Computed values

Formula  Space group  Functional  ρph(300 K) along the best-conducting direction (r2SCAN, SOC-corrected where applicable) [micro-ohm cm]
TiAs  P63/mmc  r2SCAN meta-GGA  33.11
Li3Pd4Be16Al  R3m  r2SCAN meta-GGA  25.77